{"compound": "C₅GeSi₆", "space_group": "No. 146", "method": "PET-MAD-S 1.6 (machine-learned potential)", "conventional cell volume (hexagonal axes) [Å³]": 423.9, "number of formula units Z": 3}